{"compound": "tetragonal double perovskite Cs2AgAuCl6", "method": "GW (G0W0 from r²SCAN)", "quasiparticle weight at valence top": 0.67, "quasiparticle weight at conduction bottom": 0.68}